Calculated properties

* tetragonal LaAgGe2Al [I-4m2]: BEEF-vdW volume per atom 21.4 Å³/atom